DFT results

Crystal  Symmetry  Functional  Formation energy relative to the convex hull [meV per atom]  Cohesive energy per atom [eV/atom]  Electronic density of states at the Fermi level N(EF) [per eV per atom]  Sommerfeld constant without mass enhancement [mJ/(mol K²)]  Density ρ [g/cm^3]  Formation energy with SOC [eV/atom]
YCo4Sb2  #136  DFT (r2SCAN)  227  4.22  0.46  7.63  8.12  -0.198
Ag2BiGeTe4  #121  r2SCAN+rVV10  135  2.88  0.30  5.68  6.28  -0.011
Nb2CBi2  #166  r2SCAN+rVV10  28  5.61  0.47  5.55  9.83  -0.319
HfZr2NbN  #123  DFT (r2SCAN)  76  6.55  0.56  6.65  8.63  -0.761